Calculated properties

Ti4NbAl in Cmcm by r2SCAN -> distance to the convex hull 67 meV per atom, cohesive energy 4.93 eV per atom, DOS at the Fermi level 0.39 per eV per atom, bare Sommerfeld coefficient 5.46 mJ/(mol K²), mass density 5.08 g/cm³
CaRh5P2 in Immm by r2SCAN -> distance to the convex hull 7 meV per atom, cohesive energy 5.30 eV per atom, DOS at the Fermi level 0.46 per eV per atom, bare Sommerfeld coefficient 8.72 mJ/(mol K²), mass density 8.36 g/cm³
KPtCl6 in C2/c by r²SCAN+rVV10 -> distance to the convex hull 64 meV per atom, cohesive energy 2.88 eV per atom, DOS at the Fermi level 0.54 per eV per atom, bare Sommerfeld coefficient 10.24 mJ/(mol K²), mass density 3.91 g/cm³, ΔH_f (incl. SOC) -1.029 eV per atom
ErNiSi2 in Cmcm by r2SCAN -> distance to the convex hull 0.0 meV per atom, DOS at the Fermi level 0.33 per eV per atom, bare Sommerfeld coefficient 3.08 mJ/(mol K²), mass density 7.43 g/cm³
Ti3NTe in Cmcm by r2SCAN -> distance to the convex hull 120 meV per atom, cohesive energy 5.31 eV per atom, DOS at the Fermi level 0.77 per eV per atom, bare Sommerfeld coefficient 9.00 mJ/(mol K²), mass density 6.30 g/cm³, ΔH_f (incl. SOC) -1.087 eV per atom
ZnCu₂Ir in No. 123 by r2SCAN -> distance to the convex hull 16 meV per atom, cohesive energy 4.20 eV per atom, DOS at the Fermi level 0.47 per eV per atom, bare Sommerfeld coefficient 4.40 mJ/(mol K²), mass density 12.67 g/cm³, ΔH_f (incl. SOC) -0.099 eV per atom
WNb₄Se₁₀ in No. 160 by r²SCAN+rVV10 -> distance to the convex hull 13 meV per atom, cohesive energy 5.08 eV per atom, DOS at the Fermi level 0.32 per eV per atom, bare Sommerfeld coefficient 11.2 mJ/(mol K²), mass density 6.75 g/cm³, ΔH_f (incl. SOC) -0.912 eV per atom
La₆GeP₂Se₃ in No. 12 by r²SCAN+rVV10 -> distance to the convex hull 2 meV per atom, cohesive energy 5.70 eV per atom, DOS at the Fermi level 0.34 per eV per atom, bare Sommerfeld coefficient 9.5 mJ/(mol K²), mass density 5.86 g/cm³
AlZnAg₆ in No. 123 by r2SCAN -> distance to the convex hull 40 meV per atom, cohesive energy 2.80 eV per atom, DOS at the Fermi level 0.28 per eV per atom, bare Sommerfeld coefficient 5.20 mJ/(mol K²), mass density 9.26 g/cm³
AgCuSrSb₂ in No. 119 by r²SCAN+rVV10 -> distance to the convex hull 103 meV per atom, cohesive energy 3.39 eV per atom, DOS at the Fermi level 0.38 per eV per atom, bare Sommerfeld coefficient 4.50 mJ/(mol K²), mass density 6.80 g/cm³, ΔH_f (incl. SOC) -0.418 eV per atom
Ag₁₃Sb₂ in No. 2 by r2SCAN -> distance to the convex hull 34 meV per atom, cohesive energy 2.79 eV per atom, DOS at the Fermi level 0.27 per eV per atom, bare Sommerfeld coefficient 9.8 mJ/(mol K²), mass density 9.90 g/cm³, ΔH_f (incl. SOC) 0.036 eV per atom
Fe2CoPdPt4 in P4mm by r2SCAN -> distance to the convex hull 37 meV per atom, cohesive energy 5.35 eV per atom, DOS at the Fermi level 0.74 per eV per atom, bare Sommerfeld coefficient 13.92 mJ/(mol K²), mass density 15.61 g/cm³, ΔH_f (incl. SOC) -0.227 eV per atom
CuPdBa₄ in No. 10 by r²SCAN+rVV10 -> distance to the convex hull 57 meV per atom, cohesive energy 3.08 eV per atom, DOS at the Fermi level 0.76 per eV per atom, bare Sommerfeld coefficient 10.74 mJ/(mol K²), mass density 4.43 g/cm³
Zn₂CuIr in No. 123 by r2SCAN -> distance to the convex hull 0.0 meV per atom, cohesive energy 3.72 eV per atom, DOS at the Fermi level 0.25 per eV per atom, bare Sommerfeld coefficient 2.36 mJ/(mol K²), mass density 12.32 g/cm³, ΔH_f (incl. SOC) -0.222 eV per atom
Ru₃UB₂ in No. 191 by r2SCAN -> distance to the convex hull 0.0 meV per atom, cohesive energy 6.65 eV per atom, DOS at the Fermi level 0.54 per eV per atom, bare Sommerfeld coefficient 7.68 mJ/(mol K²), mass density 12.09 g/cm³, ΔH_f (incl. SOC) -0.549 eV per atom
Bi₅Y₆Te in No. 12 by r²SCAN+rVV10 -> distance to the convex hull 0.0 meV per atom, cohesive energy 4.68 eV per atom, DOS at the Fermi level 0.21 per eV per atom, bare Sommerfeld coefficient 5.8 mJ/(mol K²), mass density 7.67 g/cm³, ΔH_f (incl. SOC) -1.214 eV per atom
Al₄Pd₃Sr₂Si in No. 115 by r2SCAN -> distance to the convex hull 93 meV per atom, cohesive energy 4.15 eV per atom, DOS at the Fermi level 0.51 per eV per atom, bare Sommerfeld coefficient 12.0 mJ/(mol K²), mass density 5.24 g/cm³
Fe₂Y₃B₂N₃ in No. 139 by r2SCAN -> distance to the convex hull 29 meV per atom, cohesive energy 6.11 eV per atom, DOS at the Fermi level 0.28 per eV per atom, bare Sommerfeld coefficient 6.7 mJ/(mol K²), mass density 6.02 g/cm³
Al₉Fe₃Sc₂ in No. 15 by r2SCAN -> distance to the convex hull 59 meV per atom, cohesive energy 4.24 eV per atom, DOS at the Fermi level 0.46 per eV per atom, bare Sommerfeld coefficient 15.1 mJ/(mol K²), mass density 3.89 g/cm³
Ti₅C₄O in No. 12 by r2SCAN -> distance to the convex hull 7 meV per atom, cohesive energy 7.07 eV per atom, DOS at the Fermi level 0.30 per eV per atom, bare Sommerfeld coefficient 7.1 mJ/(mol K²), mass density 5.01 g/cm³
Cu9S8 in Fm-3m by r2SCAN -> distance to the convex hull 61 meV per atom, cohesive energy 3.68 eV per atom, DOS at the Fermi level 0.97 per eV per atom, bare Sommerfeld coefficient 38.9 mJ/(mol K²), mass density 4.89 g/cm³; vs experiment: Cu9S8 (yarrowite, P-3m1): density = 4.89 g/cm³ (from X-ray cell)
MnCuBaTe₃ in No. 63 by r²SCAN+rVV10 -> distance to the convex hull 55 meV per atom, cohesive energy 3.77 eV per atom, DOS at the Fermi level 0.49 per eV per atom, bare Sommerfeld coefficient 6.90 mJ/(mol K²), mass density 6.37 g/cm³, ΔH_f (incl. SOC) -0.877 eV per atom
Ni₄MnV in No. 12 by r2SCAN -> distance to the convex hull 88 meV per atom, cohesive energy 4.58 eV per atom, DOS at the Fermi level 0.81 per eV per atom, bare Sommerfeld coefficient 11.52 mJ/(mol K²), mass density 8.39 g/cm³
La2YPt in Pnma by r2SCAN -> distance to the convex hull 35 meV per atom, cohesive energy 5.11 eV per atom, DOS at the Fermi level 1.08 per eV per atom, bare Sommerfeld coefficient 10.20 mJ/(mol K²), mass density 7.43 g/cm³, ΔH_f (incl. SOC) -0.683 eV per atom
Fe2CoNi8 in C2/m by r2SCAN -> distance to the convex hull 33 meV per atom, cohesive energy 4.73 eV per atom, DOS at the Fermi level 0.80 per eV per atom, bare Sommerfeld coefficient 20.9 mJ/(mol K²), mass density 8.98 g/cm³
Sc3Zn9Ga2 in Immm by r2SCAN -> distance to the convex hull 57 meV per atom, cohesive energy 2.56 eV per atom, DOS at the Fermi level 0.40 per eV per atom, bare Sommerfeld coefficient 13.2 mJ/(mol K²), mass density 6.32 g/cm³
Ni₁₀LaCa in No. 47 by r2SCAN -> distance to the convex hull 1 meV per atom, cohesive energy 4.53 eV per atom, DOS at the Fermi level 0.73 per eV per atom, bare Sommerfeld coefficient 20.5 mJ/(mol K²), mass density 7.74 g/cm³
Pu₃KCs₄Cl₁₂ in No. 229 by r²SCAN+rVV10 -> distance to the convex hull 20 meV per atom, cohesive energy 3.92 eV per atom, DOS at the Fermi level 0.50 per eV per atom, bare Sommerfeld coefficient 23.4 mJ/(mol K²), mass density 4.09 g/cm³, ΔH_f (incl. SOC) -2.335 eV per atom
InPd₂Ba₂ in No. 43 by r2SCAN -> distance to the convex hull 10 meV per atom, cohesive energy 3.58 eV per atom, DOS at the Fermi level 0.69 per eV per atom, bare Sommerfeld coefficient 8.15 mJ/(mol K²), mass density 6.96 g/cm³
AlZn₃La in No. 107 by r2SCAN -> distance to the convex hull 19 meV per atom, cohesive energy 2.81 eV per atom, DOS at the Fermi level 0.39 per eV per atom, bare Sommerfeld coefficient 4.60 mJ/(mol K²), mass density 6.09 g/cm³
In₄Rh₅Mn in No. 123 by r2SCAN -> distance to the convex hull 17 meV per atom, cohesive energy 4.52 eV per atom, DOS at the Fermi level 0.25 per eV per atom, bare Sommerfeld coefficient 5.8 mJ/(mol K²), mass density 10.69 g/cm³
Al₃PdLa₃Ge₂ in No. 189 by r2SCAN -> distance to the convex hull 51 meV per atom, cohesive energy 4.63 eV per atom, DOS at the Fermi level 0.46 per eV per atom, bare Sommerfeld coefficient 9.72 mJ/(mol K²), mass density 6.05 g/cm³